{"compound": "YBi3O6", "space_group": "R-3", "system": "temperature: 300", "method": "PET-MAD, anharmonic (SCPH), at 300 K, on a structure that the potential relaxed and DFT didn't", "mean atomic volume at room temperature by SCPH with a machine-learned force field (MLFF) [A^3/atom]": 17.38}